With a dielectric-dependent hybrid with spin–orbit coupling, we obtain for KSbO3/KTaO3 on SrTiO3(001) a valence band step from the second layer to the first layer of -0.160 eV, a calculated bandgap of the first layer of 1.436 eV and a calculated bandgap of the second layer of 3.854 eV. Calculations on the (110) face of tetragonal Sc₄TiIr₅ (#123) (slab thickness = 8.7 Å) with r²SCAN yield an average distance from each atom to its closest neighbor of 2.678 Å, a film thickness measured between the outermost atomic centers of 6.962 Å and a minimum interatomic distance of 2.508 Å.